Calculated properties

With r2SCAN, we obtain for ordered Au₂Ga₀.₅Al₀.₅ (P2₁/c) a per-atom electron population of the occupied Au(5d) states of 9.7, a centre of gravity of the occupied Au 5d states with respect to the Fermi energy of -4.89 eV, a per-atom electron population of the occupied Ga(4s) states of 1.4, a centre of gravity of the occupied Ga 4s states with respect to the Fermi energy of -6.72 eV, a per-atom electron population of the occupied Ga(4p) states of 2.4 and a centre of gravity of the occupied Ga 4p states with respect to the Fermi energy of -4.13 eV.